Computed values

Compound & Symmetry & Case & Functional & Remark & S at carrier concentration 1e+18 cm⁻³ and T = 900 K [μV K⁻¹] & S at carrier concentration 1e+19 cm⁻³ and T = 900 K [μV K⁻¹] & S at carrier concentration 1e+20 cm⁻³ and T = 900 K [μV K⁻¹] & S at carrier concentration 1e+21 cm⁻³ and T = 900 K [μV K⁻¹] \\
\hline
SiTe$_{2}$ & P2$_{1}$/c, No. 14 & electron transport & r2SCAN + spin-orbit coupling & The undoped crystal's own electrons and holes change the coefficient by 10 μV/K or more up to 10¹⁸ per cm³ at 900 K, and the second set's often at heavier doping and lower temperature too. Those values hang on the gap, and on giving electrons and holes the same relaxation time. r2SCAN usually makes a gap too narrow. HSE06 gives these bands a gap of 1.17 eV & -444 & -411 & -224 & -81 \\